Calculated properties

r²SCAN run on ScCo2Ga3 [P6/mmm] finished: field gradient Vzz (Sc) = 4.82 ×10²¹ V/m², field gradient's asymmetry (Sc) = 0.00, quadrupole coupling size (Sc) = 25.7 MHz, highest NQR line (Sc) = 5.50 MHz, field gradient Vzz (Co) = 4.46 ×10²¹ V/m², field gradient's asymmetry (Co) = 0.00
PET-OMat-S+D3(BJ) (machine-learned potential) run on triclinic AuBrGaI3 [P1] finished: shear modulus (Hill average) = 5.93 GPa, Young's modulus (Hill average) = 15.30 GPa, Poisson's ratio (Hill average) = 0.289, longitudinal speed of sound in a polycrystal = 1.898 km/s, transverse speed of sound in a polycrystal = 1.033 km/s, elastic Debye temperature = 103.7 K
r²SCAN+U run on orthorhombic Mg3Mn2O8 [Cmce] finished: distance to the next valence band of its spin = 0.05 eV
r²SCAN run on Ag4SbPS6 [Cm] finished: computed least direct gap = 1.65 eV
r²SCAN run on tetragonal AlPt8 [I4/mmm] finished: electrons per atom (filled shells, Pt 5d) = 8.9, band centre from the Fermi level (filled shells, Pt 5d) = -3.49 eV, electrons per atom (filled shells, Al 3p) = 2.2, band centre from the Fermi level (filled shells, Al 3p) = -5.10 eV
HSE run on triclinic ordered Ge0.4375Si0.5625 [P1] finished: computed least direct gap = 1.12 eV, computed band gap with spin-orbit coupling = 0.97 eV
Boltzmann equation in r²SCAN run on delafossite CuGaO2 [R-3m], temperature: 300 finished: mean lattice thermal conductivity in r2SCAN at 300 K = 29.8 W/(m K), lattice thermal conductivity in its worst direction at 300 K by the Boltzmann equation in r2SCAN = 23.40 W/(m K), ratio of the best direction's lattice thermal conductivity to the worst's at 300 K by the Boltzmann equation in r2SCAN = 1.83, mean width of the phonons, as a share of their frequency, at 300 K by the Boltzmann equation in r2SCAN = 1.81 %, share of the lattice thermal conductivity that is tunnelling between modes at 300 K by the Boltzmann equation in r2SCAN = 0.47 %
r²SCAN+U run on olivine-type AsLiMgO4, (1 0 1) surface finished: surface energy = 0.8 J/m2
r²SCAN+U run on NaLi2NpCl6 [R3] finished: net moment = 0.4 μB/atom
RPA run on laurite (RuS2), structure relaxed at the r²SCAN level finished: cohesive energy = 4.68 eV per atom; vs observed: cohesive energy = 4.88 eV per atom
HSE run on HfZrTa2O9 [Pm] finished: computed band gap = 4.3 eV
RS-DDH run on orthorhombic K2PdS2 [Cmc2_1] finished: computed band gap = 2.6 eV
r²SCAN+rVV10 and r²SCAN run on rhombohedral CaLaPS [R3m] finished: largest shear thickness coupling k2 = 0.2 %, largest clamped film e31f = 0.13 C/m², largest harvesting figure = 0.11 GPa
r²SCAN run on tetragonal PPt5Zr [P4/mmm] finished: elastic constant (C11) = 298 GPa, elastic constant (C12) = 213 GPa, elastic constant (C13) = 175 GPa, elastic constant (C33) = 344 GPa, elastic constant (C44) = 51.7 GPa, elastic constant (C66) = 97.1 GPa
r²SCAN run on LiAuCm4O8 [Cmmm] finished: electron mass (along a) = 0.94 m_e, electron mass (along c) = 0.94 m_e
r²SCAN run on Pr2Co14Al3 [R-3m], (10-11) surface finished: surface energy = 1.6 J/m2